With r2SCAN+U+rVV10, we obtain for Ce1 Cl6 Fe1 (space group C2/m, #12) an avg. spin mag. moment per Fe (own + induced) of 4 Bohr magnetons.